hexagonal ordered Ba0.25Sr0.75MnO3 in P-6m2 was studied in r²SCAN+U, where its total magnetic moment per atom equals 0.0 μ_B/atom. cubic Sc2CdO4 in Fd-3m was studied in r²SCAN+rVV10, where its total magnetic moment per atom equals 0.0 μ_B/atom. monoclinic Sn3Zn3Hg4Tl2O16 in P2 was studied in r²SCAN, where its total magnetic moment per atom equals 0.0 μ_B/atom. YCrFeCoC in Pmmm (-3% biaxial strain in the (001) plane) was studied in HSE06, where its total magnetic moment per atom equals 1.0 μ_B/atom. triclinic FeNi3Y4O12 in P-1 was studied in r²SCAN+U, where its total magnetic moment per atom equals 0.4 μ_B/atom. Fe5Pt4 in I4/mmm was studied in r²SCAN, where its total magnetic moment per atom equals 1.9 μ_B/atom. Bi2SeS2 in C2/m was studied in r²SCAN+D4, where its total magnetic moment per atom equals 0.0 μ_B/atom. rhombohedral cobalt(II) telluride in R3m was studied in r²SCAN, where its total magnetic moment per atom equals 0.0 μ_B/atom. Within r²SCAN, orthorhombic InScSr3Sb4 in Pmn2_1 is found to have a total magnetic moment per atom of 0.0 μ_B/atom. monoclinic NbCrSr2O6 in C2/m (+3% uniaxial strain along [010], other dimensions held) was studied in r²SCAN (remark: not the ground state), where its total magnetic moment per atom equals 0.3 μ_B/atom. Within r²SCAN, monoclinic W2EuKO8 in C2/c is found to have a total magnetic moment per atom of 0.0 μ_B/atom. triclinic C14H22CoN4O12 in P-1 was studied in r²SCAN+rVV10, where its total magnetic moment per atom equals 0.1 μ_B/atom. orthorhombic AgTlS in Pnma was studied in r²SCAN, where its total magnetic moment per atom equals 0.0 μ_B/atom. Sc3ZrN4 in P63/mmc was studied in r²SCAN, where its total magnetic moment per atom equals 0.0 μ_B/atom. Within HSE06, Ruddlesden-Popper MnSr2O4 (-1.2% biaxial strain in the (100) plane) (remark: not the ground state) is found to have a total magnetic moment per atom of 0.4 μ_B/atom. orthorhombic GaLaBaO4 in P2_12_12_1 was studied in r²SCAN, where its total magnetic moment per atom equals 0.0 μ_B/atom. Within r²SCAN, orthorhombic IrCeSb in Pnma is found to have a total magnetic moment per atom of 0.0 μ_B/atom. Within BEEF-vdW, the trigonal CuCo2Ti3(10-10) surface in P-3m1 (10.9 Å film) is found to have a total magnetic moment per atom of 0.0 μ_B/atom. YCrSi2 in Cmcm was studied in r²SCAN, where its total magnetic moment per atom equals 0.0 μ_B/atom. BaSrB12O8N8 in C2 was studied in HSE06, where its total magnetic moment per atom equals 0.0 μ_B/atom. Within r²SCAN, NiAs-type ScTe in P63/mmc is found to have a total magnetic moment per atom of 0.0 μ_B/atom. L12 AuCu3 in Pm-3m was studied in r²SCAN, where its total magnetic moment per atom equals 0.0 μ_B/atom. Within GGA-PBE, Mn3B4 in Immm is found to have a total magnetic moment per atom of 0.3 μ_B/atom. Within GGA-PBEsol, monoclinic Nb4Si in P2_1/m is found to have a total magnetic moment per atom of 0.0 μ_B/atom. Within r²SCAN, cubic Ga2Ni21B6 in Fm-3m is found to have a total magnetic moment per atom of 0.1 μ_B/atom. rhombohedral ordered Mg1.5Zn0.5VO4 in R-3m (+2.4% uniaxial strain along [0001]) was studied in HSE06, where its total magnetic moment per atom equals 0.1 μ_B/atom. Within r²SCAN, triclinic KGeNbO5 in P-1 is found to have a total magnetic moment per atom of 0.0 μ_B/atom. Within r²SCAN, hexagonal ordered Sr0.875Ca0.125 in P-6m2 is found to have a total magnetic moment per atom of 0.0 μ_B/atom. the tetragonal Rh4Fe(101) surface in I4/mmm (7.9 Å film) was studied in GGA-PBEsol (remark: not the ground state), where its total magnetic moment per atom equals 0.5 μ_B/atom. tetragonal PtNi2Co in P4/mmm was studied in r²SCAN, where its total magnetic moment per atom equals 1.0 μ_B/atom. Within GGA-PBE, orthorhombic NiCo2MnHf8 in C222 is found to have a total magnetic moment per atom of 0.0 μ_B/atom. TlMnH2Cl8 in C2/m was studied in r²SCAN+U+rVV10, where its total magnetic moment per atom equals 0.0 μ_B/atom.